DFT results

Q: What does PBEsol give for Ba2Sb (space group I4/mmm, #139) (-1.5% uniaxial strain along [110]) (remark: doubtful)?
A: The electronic density of states near the Fermi level (within about 0.2 eV) is 0.697 states/eV per atom.

Q: What does PBEsol give for Ti2TaAl3 (space group Cmmm, #65) (-3.6% uniaxial strain along [100])?
A: The electronic density of states near the Fermi level (within about 0.2 eV) is 0.699 states/eV per atom, the energy difference ΔE with respect to the unstrained lattice is 5.784 meV/atom and the tension-positive uniaxial stress is -2.532 GPa.

Task: estimate the r2SCAN result for a (100)-oriented slab of MnNi4Ge (about 11 Å thick (on the ordered crystal's own axes), with Pd for the outermost Ni).
Answer: electronic density of states near the Fermi level (within about 0.2 eV) 0.567 states/eV per atom, spin polarisation near the Fermi level -28.94 % and largest local magnetic moment (spin contribution) 3.784 μ_B

Task: estimate the HSE06 result for Sc2Rh4Cu2B (space group I4/mmm).
Answer: electronic density of states near the Fermi level (within about 0.2 eV) 0.180 states/eV per atom

Q: What does GAM give for the (10-11) surface of La2AuAl6Ge4 (space group R-3m, #166) (7.3 Å film) (remark: doubtful)?
A: The electronic density of states near the Fermi level (within about 0.2 eV) is 0.411 states/eV per atom.

Q: What does r2SCAN+rVV10 give for YSc2Au3 (space group P4/mmm, #123)?
A: The electronic density of states near the Fermi level (within about 0.2 eV) is 0.601 states/eV per atom.

Task: estimate the PBEsol result for In2Au2Sn (space group P-3m1, #164).
Answer: electronic density of states near the Fermi level (within about 0.2 eV) 0.362 states/eV per atom, polycrystalline shear modulus in the Voigt-Reuss-Hill approximation 9.35 GPa, isotropic Young's modulus in the Voigt–Reuss–Hill (VRH) scheme 26.84 GPa, elastic stiffness coefficient c11 82.93 GPa, elastic stiffness coefficient c12 61.03 GPa and elastic stiffness coefficient c13 65.66 GPa

Q: What does r2SCAN give for Ti3PbB (space group Pm-3m) (on the lattice of Ti3GaB)?
A: The electronic density of states near the Fermi level (within about 0.2 eV) is 0.646 states/eV per atom and the largest local magnetic moment (spin contribution) is 0.000 μ_B.

Q: What does LDA give for ordered ZnS0.25Se0.5Te0.25 (space group R3m, #160)?
A: The electronic density of states near the Fermi level (within about 0.2 eV) is 0.202 states/eV per atom.

Task: estimate the HISS result for AgPt2Ga (space group I4/mmm).
Answer: electronic density of states near the Fermi level (within about 0.2 eV) 0.200 states/eV per atom and mean Fermi speed 12.84 10⁵ m/s

Q: What does BLYP give for IrRhGe4 (space group P4/mmm, #123)?
A: The electronic density of states near the Fermi level (within about 0.2 eV) is 0.449 states/eV per atom.

Task: estimate the r2SCAN+SOC result for Hf3TaN4 (space group P-6m2, #187).
Answer: electronic density of states near the Fermi level (within about 0.2 eV) 0.331 states/eV per atom